compound & space group & theory & result \\
\hline
C7H6AgN5 & P21/c & r2SCAN+rVV10 & shear modulus 9.6 GPa; Young modulus 25.5 GPa; transverse contraction ratio 0.32; D_calc 2.39 g/cc; incompressibility K 19.2 GPa; Ranganathan–Ostoja-Starzewski anisotropy index 8.4 \\
K2SiB6As & R-3m & r²SCAN & shear modulus 41.3 GPa; Young modulus 99.8 GPa \\
Zr2FePtBi2 & I-42d & r²SCAN & shear modulus 56.2 GPa; Young modulus 148 GPa; transverse contraction ratio 0.31; D_calc 11 g/cc; incompressibility K 131 GPa; Ranganathan–Ostoja-Starzewski anisotropy index 0.16 \\
HfTiFe & Imma & r²SCAN & shear modulus 55.9 GPa; Young modulus 146 GPa; transverse contraction ratio 0.30; D_calc 9.53 g/cc; incompressibility K 122 GPa; Ranganathan–Ostoja-Starzewski anisotropy index 0.63 \\
Ti3ZnC2 MAX phase & - & GGA-PBEsol & shear modulus 89 GPa; Young modulus 224 GPa \\
Dy3Al & P63/mmc & r²SCAN & shear modulus 33 GPa; Young modulus 82 GPa \\
Ti3CN & P3112 & r²SCAN & shear modulus 132 GPa; Young modulus 324 GPa \\
Ba3LaIn4 & P4/mmm & r²SCAN & shear modulus 17.0 GPa; Young modulus 42.5 GPa; transverse contraction ratio 0.25; D_calc 5.70 g/cc; incompressibility K 28.7 GPa; Ranganathan–Ostoja-Starzewski anisotropy index 1.4 \\
SrPd4Bi12 & Im-3 & r2SCAN+rVV10 & shear modulus 18.3 GPa; Young modulus 50.4 GPa; transverse contraction ratio 0.38; D_calc 10.3 g/cc; incompressibility K 69.8 GPa; Ranganathan–Ostoja-Starzewski anisotropy index 1.3 \\
RbNbSe3 & Cmc21 & r2SCAN+rVV10 & shear modulus 11 GPa; Young modulus 28 GPa \\
Sc8IrZn2 & C2/m & r²SCAN & shear modulus 32.6 GPa; Young modulus 85.4 GPa; transverse contraction ratio 0.31; D_calc 4.92 g/cc; incompressibility K 75.3 GPa; Ranganathan–Ostoja-Starzewski anisotropy index 1.3 \\
Ti3PN & Cmcm & r²SCAN & shear modulus 124 GPa; Young modulus 309 GPa \\
Hf2TaSi2 & P4/mbm & r²SCAN & shear modulus 122 GPa; Young modulus 297 GPa \\
BaRu2As2 & Fddd & r²SCAN & shear modulus 39 GPa; Young modulus 105 GPa \\
CrMnAl2 & P4mm & r²SCAN & shear modulus 76.6 GPa; Young modulus 181 GPa; transverse contraction ratio 0.18; D_calc 4.84 g/cc; incompressibility K 93.3 GPa; Ranganathan–Ostoja-Starzewski anisotropy index 1.4 \\
La2Cu2Sn & Cmmm & r²SCAN & shear modulus 22.9 GPa; Young modulus 61.3 GPa; transverse contraction ratio 0.34; D_calc 7.16 g/cc; incompressibility K 63.3 GPa; Ranganathan–Ostoja-Starzewski anisotropy index 0.56 \\